Formula, Symmetry, Functional, Unit cell volume (Z = 1) [Å³], Volume per atom [Å³]
Rb2LaYO4, P2/m, PBEsol, 144.0, 18.00